| compound | symmetry | case | theory | remark | result |
|---|---|---|---|---|---|
| Mg2Ga2Te5 | P-3m1 | - | HSE06 with spin-orbit coupling | - | theoretical band gap Eg 0.5 eV |
| CePt3Be2 | P6/mmm | - | r²SCAN | - | Fermi-level density of states 0.41 per eV per atom |
| Ba3TiS5 | I4/mcm | - | r2SCAN + spin-orbit coupling | - | Seebeck coefficient Sa of the undoped material at 900 K 406 uV/K; undoped thermopower at 900 K with ∇T along c 579 uV/K |
| Mg6PdBi3 | P21/m | - | r2SCAN+rVV10 | - | total DOS at the Fermi energy calculated with SOC 0.18 per eV per atom |
| NaYb2F7 | Cmm2 | - | r²SCAN | - | mean Na Bader volume 8.9 Å3; mean Yb Bader volume 11.8 Å3; mean F Bader volume 16.6 Å3 |
| CdIn2Se4 | P-42m | - | r2SCAN+rVV10 | - | mh* (ab plane) 0.83 m₀; c-axis hole effective mass 1.2 m₀ |
| Be2SnSiP4 | I-4 | holes | HSE06 + spin-orbit coupling | - | (S²σ/τ)_max at T = 300 K 10 ×10¹⁰ W/(m K² s); (S²σ/τ)_max at T = 600 K 37 ×10¹⁰ W/(m K² s); (S²σ/τ)_max at T = 900 K 73 ×10¹⁰ W/(m K² s) |
| RuAgF6 | R-3 | uniaxial [0001] strain of -2.4% | GGA-PBEsol | doubtful | electron effective mass m* 1.38 m₀ |
| Fe3Ge | Pm-3m | (110) surface, ending in half a plane of Fe over FeGe | r²SCAN | - | local moment on the iron atoms nearest the surface 2.95 μB |
| C14 Laves phase HoRe2 | - | - | r²SCAN | - | Ho 5d orbital occupancy per atom 2.2; band center ε_5d − EF of occupied Ho states -2.38 eV; Re 5d orbital occupancy per atom 5.9; band center ε_5d − EF of occupied Re states -2.79 eV |
| Mg2TeSe | P3m1 | interstitial H (H_i), in the growth limit that most favours this defect | r2SCAN+rVV10 with HSE06 band edges | - | energy of formation for net charge +1 with the electron chemical potential at the VBM 0.71 eV; energy of formation for net charge -1 with the electron chemical potential at the VBM 3.36 eV |
| alpha-SnSe | Pnma | Sn on Se's site, in the growth that favours it most | r2SCAN+rVV10 with HSE06 band edges | - | energy of formation for net charge +1 with the electron chemical potential at the VBM 1.36 eV; energy of formation for net charge 0 with the electron chemical potential at the VBM 1.57 eV; energy of formation for net charge -1 with the electron chemical potential at the VBM 2.10 eV; energy of formation for net charge -2 with the electron chemical potential at the VBM 2.81 eV |
| Ca3InSn2 | P4/mmm | - | r²SCAN | - | R(450 nm) 41 %; R(550 nm) 63 %; R(633 nm) 73 %; R(650 nm) 73 % |
| ZnTe(110) grown on Mg2PN3(100) | - | - | r2SCAN+rVV10 with HSE06 band edges | - | barrier height for holes going from ZnTe to Mg2PN3 0.0303 eV; barrier height for electrons going from Mg2PN3 to ZnTe -3.09 eV |
| Na2CaUTe4 | P2/m | - | r2SCAN+rVV10 | - | average Bader charge of Na 0.85 e; average Bader charge of Ca 1.46 e; average Bader charge of U 1.79 e; average Bader charge of Te -1.24 e |
| Cr2N | P-31m | - | HSEsol | - | spin magnetic moment of Cr 2.42 μB |